Simulation summary

Within r²SCAN, ordered Zr0.5Ti0.5Mn (Fm-3m, no. 225) is found to have a magnetic moment of 0.95 μB per atom.
C6N4S2Cl2 (P21/c, no. 14) was studied in r2SCAN+rVV10, where its magnetic moment equals 0.00 μB per atom.